Calculated properties

According to r2SCAN meta-GGA, Au2 Pd1 Sr6 (Pnnm) has an elastic modulus c11 of 32.5 GPa, an elastic modulus c12 of 13.5 GPa, an elastic modulus c13 of 15.1 GPa, an elastic modulus c22 of 37.3 GPa, an elastic modulus c23 of 15.4 GPa and an elastic modulus c33 of 37.7 GPa.
According to r2SCAN+U, F2 Li5 O8 P2 V1 (P2₁/c) has an elastic modulus c11 of 128 GPa, an elastic modulus c12 of 61.4 GPa, an elastic modulus c13 of 65.6 GPa, an elastic modulus c22 of 162 GPa, an elastic modulus c23 of 39.1 GPa and an elastic modulus c33 of 135 GPa.